Calculated properties

crystal & symmetry & method & result \\
\hline
Ra2P2Se6 & P21/c & r2SCAN+rVV10 & pressure coefficient of the mean refractive index 58.86 10⁻³ per GPa; maximum stress-optic coefficient 37.74 per TPa; maximum acousto-optic figure of merit M_2 for longitudinal waves 160 10⁻¹⁵ s³/kg; maximum Brillouin figure of merit n⁷p²/(ρv) 1774.6 10⁻⁹ m² s/kg \\
rhombohedral BO3Sb & R3c, rhombohedral & r2SCAN & net magnetic moment μ 0.00 μB/atom \\